Simulation summary

crystal; symmetry; case; method; computed E_gap [eV]; observed
trigonal zinc sulphide; P3m1; -; HISS; 3.93; ZnS (phase not stated): band gap = 3.7 eV (298 K)
Mg3Zn2S3Se2; R3m; at 1 GPa; LAK; 3.13; -